formula  space group  case  functional  result
dizirconium silicide  I4/mcm  XPS Si 2p3/2 signal  DFT-HSE06  binding energy with respect to EF 98.30 eV
Ti₉Se₂  Pbam  XPS Ti 2p signal, reference: titanium, in space group 194  DFT-r2SCAN  binding energy with respect to EF 453.45 eV; core-level ΔEb -0.35 eV; initial-state core-level shift -0.22 eV; BE shift due to core-hole screening -0.13 eV
B19 PtTi  Pmma  XPS Ti 2p signal, reference: titanium, in space group 194  DFT-r2SCAN  binding energy with respect to EF 453.69 eV; core-level ΔEb -0.11 eV; initial-state core-level shift 0.49 eV; BE shift due to core-hole screening -0.61 eV
Ti3AlC2  P63/mmc  Ti 2p core level, reference: titanium, in space group 194  DFT-r2SCAN  binding energy with respect to EF 453.93 eV; core-level ΔEb 0.13 eV; initial-state core-level shift -0.21 eV; BE shift due to core-hole screening 0.34 eV
MnP-type zirconium monotelluride  -  XPS Te 3d signal, reference: NiTe2, in space group 164  DFT-r2SCAN  binding energy with respect to EF 573.27 eV; core-level ΔEb 0.65 eV; initial-state core-level shift 0.00 eV; BE shift due to core-hole screening 0.65 eV
Nb3Au2  I4/mmm  Au 4f7/2 core level  DFT-HSE06  binding energy with respect to EF 83.54 eV
MnP-type iridium monosilicide  Pnma  XPS Si 2p3/2 signal  DFT-HSE06  binding energy with respect to EF 99.44 eV
Chevrel-phase Mo₆TmS₈  -  XPS Mo 3d5/2 signal  DFT-HSE06  binding energy with respect to EF 226.21 eV
Ni₃CoSi₈  Pm-3m  XPS Si 2p3/2 signal  DFT-HSE06  binding energy with respect to EF 100.10 eV
post-perovskite calcium iridate  -  XPS Ir 4f signal, reference: iridium, in space group 225  DFT-r2SCAN  binding energy with respect to EF 61.06 eV; core-level ΔEb 0.26 eV; initial-state core-level shift 0.31 eV; BE shift due to core-hole screening -0.04 eV